Simulation summary

LiBC<sub>4</sub>O<sub>8</sub> (space group Pnma) was studied in r2SCAN, where its B/G ratio equals 1.39, its v<sub>l</sub> equals 4.28 km/s, its shear wave velocity equals 2.59 km/s, its mean sound speed equals 2.87 km/s, its Debye temperature equals 380 K and its κ<sub>ph</sub>,min equals 1.0 W/mK.
Within r2SCAN, La<sub>2</sub>MnScS<sub>6</sub> (space group P2<sub>1</sub>/c) is found to have a B/G ratio of 2.18, a v<sub>l</sub> of 5.32 km/s, a shear wave velocity of 2.84 km/s, a mean sound speed of 3.17 km/s, a Debye temperature of 337 K and a κ<sub>ph</sub>,min of 0.78 W/mK.
YAg<sub>3</sub>Ti<sub>4</sub>O<sub>12</sub> (space group Im-3) was studied in r2SCAN (remark: metallic, and in good metals electrons carry most of the heat), where its B/G ratio equals 2.37, its v<sub>l</sub> equals 7.44 km/s, its shear wave velocity equals 3.87 km/s, its mean sound speed equals 4.33 km/s, its Debye temperature equals 580 K and its κ<sub>ph</sub>,min equals 1.7 W/mK.
Within r2SCAN+rVV10, C<sub>8</sub>H<sub>8</sub>O<sub>14</sub>P<sub>2</sub>Sn<sub>4</sub> (space group P2<sub>1</sub>/c) is found to have a B/G ratio of 1.43, a v<sub>l</sub> of 3.53 km/s, a shear wave velocity of 2.12 km/s, a mean sound speed of 2.35 km/s, a Debye temperature of 304 K and a κ<sub>ph</sub>,min of 0.82 W/mK.